Computed values

At the DFT-HSE06 level, monoclinic CdZn3S3Te (space group Cm) shows a conventional cell volume of 374.6 Å³ and a number of formula units Z of 2.

At the r2SCAN+rVV10 level, orthorhombic Li5AgS3 (space group Imm2) shows a conventional cell volume of 287.1 Å³, a number of atoms in the cell of 18 and a volume per atom of 15.95 Å³.

According to DFT-PBEsol, α-Ta2C (space group P-3m1) has a conventional cell volume of 40.84 Å³ and a number of atoms in the cell of 3.

At the DFT-PBE level, hexagonal Mn6Ga5Si2 (space group P-62m) shows a conventional cell volume (Z = 1) of 198.4 Å³.